{"compound": "spinel manganese thiochromite", "space_group": "Fd-3m, No. 227", "method": "r²SCAN", "cell volume V [Å³]": 1032, "number of formula units Z": 8, "volume per atom [Å³]": 18.42}
{"compound": "LiAlVF6", "space_group": "P42nm, No. 102", "method": "r²SCAN+U", "cell volume V [Å³]": 190.4, "number of formula units Z": 2, "volume per atom [Å³]": 10.58}
{"compound": "InAl3SbAs3", "space_group": "Pmm2, No. 25", "method": "HSE", "cell volume V (8 atoms) [Å³]": 205.7}
{"compound": "ZrMo2Mn", "space_group": "F-43m, No. 216", "method": "r²SCAN", "cell volume V [Å³]": 250.9, "number of formula units Z": 4}
{"compound": "Hf2TiO6", "space_group": "C2/c, No. 15", "method": "GGA-PBE", "cell volume V (Z = 4) [Å³]": 422.6}
{"compound": "BaZn4", "space_group": "I4/mmm", "method": "r²SCAN", "cell volume V [Å³]": 218.2, "number of formula units Z": 2, "volume per atom [Å³]": 21.82}
{"compound": "Sr2CdO2Br2", "space_group": "C2/m, No. 12", "method": "WC", "cell volume V [Å³]": 317.7, "number of atoms in the cell": 14}
{"compound": "Sc4AsS4", "space_group": "I4/m, No. 87", "method": "r²SCAN", "cell volume V [Å³]": 364.1, "number of formula units Z": 2, "volume per atom [Å³]": 20.23}
{"compound": "BaH(OH)", "space_group": "P4/nmm, No. 129", "method": "r²SCAN", "cell volume V (Z = 2) [Å³]": 112.1}
{"compound": "TlCrHfSe4", "space_group": "P2/m, No. 10", "method": "r²SCAN", "cell volume V (7 atoms) [Å³]": 194.5}
{"compound": "LaRh2Ga2", "space_group": "P4/nmm", "method": "r²SCAN", "cell volume V [Å³]": 188.5, "number of atoms in the cell": 10, "volume per atom [Å³]": 18.85}
{"compound": "(C4H4N2)(C2Br4)", "space_group": "P-1, No. 2", "method": "r²SCAN+rVV10", "cell volume V (16 atoms) [Å³]": 254.6, "volume per atom [Å³]": 15.91}
{"compound": "In2Al2P3As", "space_group": "Amm2, No. 38", "method": "PET-OMAD-S+D3(BJ) (machine-learned potential)", "cell volume V [Å³]": 364.0, "number of atoms in the cell": 16}
{"compound": "B3 beryllium selenide", "method": "GGA-PBE", "cell volume V (8 atoms) [Å³]": 138.4, "volume per atom [Å³]": 17.30}
{"compound": "BaAgPO4", "space_group": "I-4, No. 82", "method": "vdW-DF-C09", "remark": "doubtful: it relaxed to a cell whose proportions differ from the given one's by over 8%", "cell volume V [Å³]": 254.8, "number of atoms in the cell": 14}
{"compound": "Na2CdGe2Se6", "space_group": "Cc, No. 9", "method": "GGA-PBEsol", "cell volume V [Å³]": 1198, "number of atoms in the cell": 44}
{"compound": "Na3Cl2I", "space_group": "P-3m1, No. 164", "method": "GGA-PBE", "cell volume V [Å³]": 160.1, "number of atoms in the cell": 6}
{"compound": "Mn7Ru", "space_group": "Im-3m, No. 229", "method": "r²SCAN", "remark": "doubtful", "cell volume V (Z = 2) [Å³]": 240.3}
{"compound": "Mg3Pb3Zn2S8", "space_group": "C2/m", "method": "MACE-MPA-0+D3(BJ) (machine-learned potential)", "cell volume V (Z = 2) [Å³]": 656.3}
{"compound": "RuRhAl4", "space_group": "Cmmm", "method": "r²SCAN", "cell volume V (Z = 2) [Å³]": 166.0}
{"compound": "LiYMgWN4", "space_group": "P21/c, No. 14", "method": "r²SCAN", "cell volume V [Å³]": 437.4, "number of atoms in the cell": 32}
{"compound": "PtRuGeSi", "space_group": "Pm, No. 6", "method": "GGA-PBEsol", "cell volume V [Å³]": 117.0, "number of formula units Z": 2}
{"compound": "Co15Ni8B6", "space_group": "Fm-3m, No. 225", "method": "GGA-PBE", "cell volume V [Å³]": 1130, "number of atoms in the cell": 116}
{"compound": "Hg5In2Te8", "space_group": "P-4m2", "method": "GGA-PBE", "cell volume V (Z = 1) [Å³]": 570.8}
{"compound": "Mo7Co6", "space_group": "R-3m, No. 166", "method": "r²SCAN+rVV10", "cell volume V (hexagonal axes) [Å³]": 499.4, "number of atoms in the cell": 39}
{"compound": "Ag3PS4", "space_group": "Pmn21", "method": "GGA-PBEsol", "cell volume V (Z = 2) [Å³]": 330.9}
{"compound": "Mo4InAlC2", "space_group": "P-6m2, No. 187", "method": "GGA-PBEsol", "cell volume V [Å³]": 109.6, "number of formula units Z": 1}
{"compound": "PtCuAl2", "space_group": "P-3m1", "method": "PET-MAD-S 1.6 (machine-learned potential)", "cell volume V [Å³]": 64.69, "number of formula units Z": 1, "volume per atom [Å³]": 16.17}
{"compound": "Y3C", "space_group": "Immm", "method": "rev-vdW-DF2", "cell volume V (Z = 2) [Å³]": 199.8}
{"compound": "Cu2BeSiTe4", "space_group": "I-42m, No. 121", "method": "r²SCAN", "cell volume V [Å³]": 401.3, "number of formula units Z": 2}
{"compound": "ordered SnS0.25Se0.75", "space_group": "Pm, No. 6", "method": "rev-vdW-DF2", "cell volume V [Å³]": 213.5, "number of atoms in the cell": 8}
{"compound": "YAP (yttrium orthoaluminate)", "method": "SCAN", "cell volume V [Å³]": 202.6, "number of atoms in the cell": 20, "volume per atom [Å³]": 10.13}